Computed values

* orthorhombic MgAl2S4 (magnesium thioaluminate) (Pnma, #62), S(i) center, growth conditions giving the lowest defect formation energy: r²SCAN with HSE06 band edges E_form at the VBM (q = +4) -0.10 eV, E_form at the VBM (q = +3) 0.38 eV, E_form at the VBM (q = +2) -0.14 eV, E_form at the VBM (q = +1) 0.84 eV, E_form at the VBM (q = 0) 2.11 eV, E_form at the VBM (q = -1) 5.58 eV
* tetragonal Ni3CuO4 (I4/mmm, #139), (100) facet: r2SCAN surface energy per unit area 0.96 J m⁻²
* orthorhombic Ni2W (Cmcm, #63): r2SCAN lattice parameter a 7.692 Å, cell length b 4.477 Å, unit-cell edge length c 4.213 Å, mass per unit volume 13.79 g/cm³, average distance from each atom to its closest neighbor 2.519 Å
* hexagonal In2FeCuO5 (P-6m2, #187): r²SCAN+U G-modulus 47 GPa, Young's modulus 129 GPa